First-principles data

DFT-r2SCAN gives tetragonal Co4Zn3 (I4/mmm, no. 139) a L* (CIELAB colour) of 85, a CIELAB a* of -1, a b* coordinate in CIELAB colour space of 10 and a C* (CIELAB color) of 10.
DFT-r2SCAN gives orthorhombic Gd3MnB7 (Cmcm, no. 63) a 5d-projected electron count per Gd site in the occupied bands of 2.2, a Gd 5d-band center vs. EF (occupied states) of -3.30 eV, a 4f-projected electron count per Gd site in the occupied bands of 7.0, a Gd 4f-band center vs. EF (occupied states) of -4.45 eV, a 3d-projected electron count per Mn site in the occupied bands of 5.6 and a Mn 3d-band center vs. EF (occupied states) of -2.62 eV.
r²SCAN+rVV10 predicts that ScAuSn(110) (F-43m) covered by AlSb(110) (F-43m) has an interface separation energy of 1.94 J m-2, a shortest film–substrate distance of 2.71 Å and an interface dipole of -0.11 eV.
r²SCAN+rVV10 gives monoclinic Sr2Zn(OH)6 (P2_1/c, no. 14) a theoretical density of 4.06 g/cm^3, a formation energy ΔEcp relative to the most competing phases of -14 meV per atom and a cohesive energy per atom of 4.25 eV/atom.